| formula | symmetry | system | functional | remark | result |
|---|---|---|---|---|---|
| YZn3As3 | P6_3/mmc, No. 194 | - | HSE | - | theoretical smallest valence-to-conduction band separation at the same k-point 1.40 eV; theoretical band gap with SOC 0.61 eV |
| Ba4GeSeBr2 | P2/m, No. 10 | - | r²SCAN+rVV10 | - | interband imaginary permittivity ε″ at 3 eV 2.7; interband imaginary permittivity ε″ at 5 eV 4.2 |
| Ca2CdIrO6 | R-3, No. 148 | - | r²SCAN | - | E_hull 31 meV atom⁻¹; cohesive energy of the solid 4.85 eV atom⁻¹; crystallographic density D_x 6.20 g/cc; ΔE_f with SOC -1.913 eV atom⁻¹ |
| MnPdPt2 | P4/mmm | - | r²SCAN + SOC | - | magnetocrystalline anisotropy K 6.37 MJ/m³; magnetocrystalline energy 2.4 meV per magnetic atom |
| Y13Ru2 | P-1, No. 2 | - | r²SCAN | - | interstitial electron count per f.u. 0.94 |
| MgSnAsP | I212121 | carriers: holes, per-atom: 0.1 | r²SCAN | - | SC transition temperature (r2SCAN, hole-doped, 0.1 h⁺/atom) 0.7 K; anisotropic T_c at a doping of 0.1 holes per atom (r2SCAN) 0.7 K; EPC constant λ at a p-type doping level of 0.1 holes/atom (r2SCAN) 0.44; r2SCAN logarithmically averaged phonon energy ħω_log at a doping of 0.1 holes per atom 11.3 meV |
| Ba2MgF6 | I4/mmm, No. 139 | - | PET-MAD-S 1.6 (machine-learned potential) | - | heat of formation -4.11 eV atom⁻¹ |
| Na3Ag3W2O6F6 | R-3, No. 148 | oxygen-site vacancy | HSE | - | ε(2+/0) − E_v 1.40 eV; E_c − ε(2+/0) 2.62 eV; ε(0/−) − E_v 2.70 eV; E_c − ε(0/−) 1.32 eV |
| Sn3SeS3 | P21/m | - | r²SCAN+rVV10 | - | interband imaginary permittivity ε″ at 3 eV 10; interband imaginary permittivity ε″ at 5 eV 10 |
| CaGa5 | I4/mmm, No. 139 | - | r²SCAN | - | cell volume per atom 19.9 Å^3/atom |
| C10H8FNO4 | P-1, No. 2 | - | r²SCAN+rVV10 | - | nitrogen electric field gradient (V_zz) -2.50 ×10²¹ V/m²; EFG asymmetry parameter η at the N site 0.40; unsigned quadrupole coupling constant (QCC) of N 1.23 MHz; highest NQR transition frequency for N 1.05 MHz; fluorine electric field gradient (V_zz) 27.3 ×10²¹ V/m²; EFG asymmetry parameter η at the F site 0.19 |
| yttrium sulfate | R-3c, No. 167 | hole-type charge carriers | HSE06 + SOC | The holes are so heavy that they may hop rather than move in bands, which the calculation assumes | 300 K Seebeck coefficient when doped to 1e+18 carriers per cubic centimeter 748 μV K⁻¹; 300 K Seebeck coefficient when doped to 1e+19 carriers per cubic centimeter 550 μV K⁻¹; 300 K Seebeck coefficient when doped to 1e+20 carriers per cubic centimeter 353 μV K⁻¹; 300 K Seebeck coefficient when doped to 1e+21 carriers per cubic centimeter 164 μV K⁻¹ |
| Ti3CrGa2C2 | P3m1 | - | r²SCAN | - | chromium electric field gradient (V_zz) 1.10 ×10²¹ V/m²; EFG asymmetry parameter η at the Cr site 0.98; unsigned quadrupole coupling constant (QCC) of Cr 3.99 MHz; highest NQR transition frequency for Cr 2.30 MHz |
| AgZnGa2 | C2/c | - | r²SCAN | - | unscreened Drude plasma energy 6.94 eV; minimum unscreened ħω_p over polarizations 6.19 eV; lowest plasmon energy 12.67 eV; localized surface plasmon resonance quality factor −ε_1/ε_2 at 633 nm 0.87; percentage of solar radiation absorbed by an opaque slab 22 %; visible light transmittance of a 10 nm film 13 % |
| RbNaRu2O8 | P2/c, No. 13 | - | r²SCAN | - | cell volume per atom 16.5 Å^3/atom |
| Rb6BaCl8 | Fm-3m, No. 225 | - | r²SCAN+rVV10 | - | heat of formation -2.39 eV atom⁻¹ |
| Zr6PtGe2 | P-62m | - | r²SCAN | - | interband imaginary permittivity ε″ at 3 eV 13; interband imaginary permittivity ε″ at 5 eV 10 |
| TiCu2Al | Fm-3m, No. 225 | - | PET-OMat-S (machine-learned potential) | - | softest optical mode frequency at q = 0 (negative if unstable) 140.4 cm-1 |
| Sr3Al2As3P | C2, No. 5 | +2.4% [100] uniaxial strain, lateral dimensions fixed | GGA-PBEsol | - | strain energy per atom 4.185 meV atom⁻¹; longitudinal stress in uniaxial tension (+) or compression (−) 2.086 GPa |
| CrB-type strontium monosilicide (010) | - | - | RPBE | - | N adsorption energy (RPBE) -0.41 eV |
| RhPt2Ga2 | Cmmm, No. 65 | - | r²SCAN | - | crystallographic density D_x 14.21 g/cc; average nearest-neighbour interatomic distance 2.567 Å; unit-cell edge length a 2.953 Å; b 16.79 Å; lattice constant c 2.982 Å; mean bond length at the Ga site for 13-fold coordination 2.743 Å |
| BaGe2F6 | C2/c, No. 15 | - | r²SCAN | - | average Bader volume per Ba atom 25.2 Å³; average Bader volume per Ge atom 18.6 Å³; average Bader volume per F atom 14.5 Å³ |
| AgMgGaTe3 | Cm, No. 8 | - | r²SCAN+rVV10 and r²SCAN | signs depend on the cell's orientation | d11 2.5 pC/N; d12 -1.4 pC/N; d13 -1.1 pC/N; d15 1.0 pC/N; d24 -3.4 pC/N; d26 -6.2 pC/N |
| Mg2Cd2TeSe3 | C2, No. 5 | hole-type charge carriers | r²SCAN + SOC | - | 600 K Seebeck coefficient when doped to 1e+18 carriers per cubic centimeter 654 μV K⁻¹; 600 K Seebeck coefficient when doped to 1e+19 carriers per cubic centimeter 456 μV K⁻¹; 600 K Seebeck coefficient when doped to 1e+20 carriers per cubic centimeter 267 μV K⁻¹; 600 K Seebeck coefficient when doped to 1e+21 carriers per cubic centimeter 114 μV K⁻¹ |
| Li4Er3TmS8 | R-3m | - | r²SCAN | - | electron mass m* in the basal (ab) plane 0.46 m0; effective mass of electrons along the crystallographic c axis 0.58 m0 |
| Sr3GaSb3 | P2_1/c, No. 14 | silicon replacing gallium (site 1 of 2), substituted fraction x = 1/8 | BLYP | doubtful: it includes the strain energy of another functional's geometry | substitutional energy 1.34 eV |
| Cd3In2Te6 | R3, No. 146 | - | HSE | - | theoretical smallest valence-to-conduction band separation at the same k-point 1.42 eV |
| IrBr2Cl6 | C2/c, No. 15 | - | r²SCAN+rVV10 | - | electron effective mass along the b axis 23 m0; m_e* at 2° from the ab-plane normal 44 m0 |
| Rb4Au7Sn2 (10-11) | R-3m, No. 166 | outermost layer RbAu, subsurface 2 Au | r²SCAN | - | work function 2.57 eV |
| Ba2UO2(PO4)2 | P-1 | - | r²SCAN | - | P 3p PDOS per atom integrated over occupied states 1.0; centre of gravity of the occupied P 3p states with respect to the top of the valence band -4.62 eV; O 2p PDOS per atom integrated over occupied states 4.9; centre of gravity of the occupied O 2p states with respect to the top of the valence band -2.38 eV |
| C7H7N2O8Pr | P-1, No. 2 | - | r²SCAN+rVV10 | - | single-crystal elastic constant C44 15.2 GPa; single-crystal elastic constant C55 20.2 GPa; single-crystal elastic constant C66 13.7 GPa; single-crystal elastic constant C14 -1.5 GPa; single-crystal elastic constant C15 5.4 GPa; single-crystal elastic constant C16 -10.8 GPa |
| α-VO(TeO3) | P2_1/c, No. 14 | - | r²SCAN+U | - | distance between the nearest vanadium and oxygen atoms 1.69 Å; distance between the nearest tellurium and oxygen atoms 1.90 Å |